DFT results

Q: What does r2SCAN with HSE06 band edges give for an interstitial F atom (F(i)) in LiNbO3-type LiTaO3 (Δμ at the growth limit of lowest defect ΔH_f)?
A: The formation energy with the Fermi level at midgap is 2.61 eV.

Task: estimate the DFT (r2SCAN) result for Zn4P6N12Se in I-43m.
Answer: Fröhlich α (electrons) 1.31, binding energy of the electron polaron 114 meV, electron polaron mass 1.0 m0, valence-band Fröhlich constant 2.67, binding energy E_pol of a hole polaron 237 meV and mean polar LO phonon energy 86 meV

Q: What does r2SCAN+D3(BJ) give for C6H4S4 in P-1 (at 1 GPa) (remark: without LO-TO splitting)?
A: The highest Γ-point phonon frequency is 3237 1/cm.

Task: estimate the hybrid DFT (HSE06) result for FeTaSe4 in P2/m.
Answer: calculated E_gap 0.00 eV

Task: estimate the DFT (r2SCAN) result for KMg3In2 in Immm.
Answer: CIE 1976 lightness 83, a* coordinate in CIELAB color space -2, CIELAB b* -3 and CIE 1976 a,b chroma 4

Task: estimate the r2SCAN+U result for NaFe4In2SbO12 in P21/c.
Answer: spin-spiral energy gain over the lowest collinear state 6.4 meV per magnetic atom

Task: estimate the DFT (r2SCAN) result for Cu5As in Cmmm.
Answer: EFG V_zz (As) 3.54 ×10²¹ V/m², electric field gradient asymmetry η at the arsenic nucleus 0.21, magnitude of C_Q(As) 26.6 MHz and As NQR frequency ν_NQR (highest line) 13.4 MHz

Task: estimate the DFT-LDA result for Mg2Si2AsP3 in C2 (remark: doubtful: it includes the strain energy of another functional's geometry).
Answer: formation energy from the elements -0.39 eV atom⁻¹

Q: What does r2SCAN+rVV10 give for Na2CeSbTe4 in P2/m?
A: The electron effective mass along the b axis is 0.18 m0, the electron effective mass at 4° from the a axis is 0.33 m0 and the m_e* at 4° from the ab-plane normal is 0.88 m0.

Q: What does DFT (r2SCAN) give for WIr8 in I4/mmm?
A: The real part ε_1 of the complex permittivity for 633 nm light is -7.5 and the imaginary dielectric function ε_2(633 nm) is 49.

Task: estimate the DFT (r2SCAN) result for HfTi2Ta in P4/mmm.
Answer: largest magnetic moment from the spin density integrated over an atomic sphere 1.15 μ_B

Q: What does HSEsol give for Hf2Sn in Cmmm (+1% biaxial strain in the (100) plane)?
A: The calculated E_gap is 0.00 eV.

Q: What does DFT (PBEsol) give for Zr3Pt4P4 in I-42m?
A: The lowest zone-center optical phonon frequency (negative if imaginary) is 55.55 1/cm.

Task: estimate the DFT (r2SCAN) result for La2Ni4InP3 in P-4m2.
Answer: ħω_p (intraband, unscreened) 3.65 eV, minimum Drude plasma frequency over polarization directions 2.98 eV, lowest-energy plasmon 15.42 eV, solar absorptivity of the opaque material 50 %, fraction of daylight transmitted by a 10-nm-thick film 31 % and hyperbolic spectral bandwidth Δ(ħω) 0.00 eV

Q: What does r2SCAN+rVV10 give for tetragonal Pd4S(100) grown on tetragonal LaCuOSe(101)?
A: The shortest interatomic distance across the interface is 2.07 angstrom and the interface dipole (ID) is 0.69 eV.

Q: What does DFT (r2SCAN) give for Nb2ZnAl3 in P63/mmc?
A: The Drude plasma energy ħΩ_p is 3.67 eV, the r.m.s. Fermi speed is 5.48 ×10⁵ m/s, the product of resistivity and mean free path is 20.7 ×10⁻¹⁶ Ω m², the minimum unscreened plasma frequency is 3.48 eV, the ħω_p (max) is 4.02 eV and the best-axis ρλ is 18.1 ×10⁻¹⁶ Ω m².